Computed values

Within r2SCAN, MgZnS2 in Cm is found to have a largest electro-optic tensor element rij of 1.08 pm/V, a maximum electro-optic figure of merit n³r of 10.5 pm/V and a maximum n³r/ε with ε along the applied field of 1.43 pm/V.